First-principles data

compound  space group  method  remark  result
Pt4Pd5Au3  No. 8  HSE12  -  cell volume V (24 atoms) 372.9 Å³; volume per atom 15.54 Å³
InGa3C3  No. 187  DFT-PBEsol  -  volume of the conventional unit cell (Z = 1) 100.3 Å³; volume per atom 14.33 Å³
V2Pd  No. 12  DFT-HSE06  -  cell volume V (6 atoms) 81.46 Å³
MgMnO2  No. 8  rigid-ion Morse (force field)  doubtful: it relaxed to a cell whose proportions differ from the given one's by over 8%  conventional cell volume (Z = 2) 103.7 Å³
Mg2LaTaO6  No. 148  DFT-r2SCAN  -  conventional cell volume (hexagonal axes) 385.2 Å³; number of formula units Z 3; volume per atom 12.84 Å³
CaLa2SbN  No. 123  DFT-PBEsol  -  unit cell volume 121.6 Å³; number of atoms in the cell 5
lithium chromium oxide  No. 12  PBE+U  -  cell volume V (Z = 2) 73.04 Å³; volume per atom 9.130 Å³
CdI2-type MgI2  P-3m1  PBEsol+D3  -  cell volume 99.72 Å³; number of atoms in the cell 3; volume per atom 33.24 Å³
platinum  -  MS2  -  volume of the unit cell 59.55 Å³; number of atoms in the cell 4; volume per atom 14.89 Å³
Y6P2SbAs3  No. 8  DFT-PBEsol  -  volume of the unit cell (24 atoms) 573.8 Å³
Li2Pb2Te3  No. 166  DFT-r2SCAN  -  unit cell volume (hexagonal axes) 631.9 Å³; number of formula units Z 3
TaFeB3  No. 63  DFT-r2SCAN  -  unit cell volume 175.0 Å³; number of formula units Z 4
HfTi2Os3Al6  No. 44  AM05  -  conventional cell volume 351.2 Å³; number of formula units Z 2
Nb2Ir2In  P4/mbm  DFT-r2SCAN  -  unit cell volume 175.0 Å³; number of formula units Z 2
dicalcium plumbide  No. 62  DFT-PBEsol  doubtful: two programs disagree under PBEsol  conventional cell volume (Z = 4) 371.8 Å³; volume per atom 30.99 Å³
ScIn2GaN4  No. 8  PET-MAD-S 1.6+D3(BJ) (machine-learned potential)  -  conventional cell volume 225.2 Å³; number of formula units Z 2; volume per atom 14.08 Å³
Ca2Co3Ge5  No. 15  DFT-r2SCAN  -  cell volume (40 atoms) 653.6 Å³; volume per atom 16.34 Å³
PtVO4  No. 65  r²SCAN+U  -  volume of the conventional unit cell 124.3 Å³; number of formula units Z 2; volume per atom 10.36 Å³
GeZrCSn  No. 156  rev-vdW-DF2  -  conventional cell volume (Z = 2) 162.7 Å³
Tb4Zr2N5  No. 156  DFT-r2SCAN  -  unit-cell volume (11 atoms) 167.9 Å³; volume per atom 15.26 Å³
Sc4GeTe3  No. 221  GAM  -  volume of the unit cell 200.1 Å³; number of formula units Z 1
Ti2FeF9  No. 164  DFT (LDA)  -  cell volume V (12 atoms) 166.7 Å³
Nb2Mn4Ga3C3  C2/c  DFT-r2SCAN  -  cell volume V (Z = 4) 594.7 Å³
Zr4NiRu  No. 97  DFT-HSE06  -  unit cell volume 231.3 Å³; number of formula units Z 2; volume per atom 19.28 Å³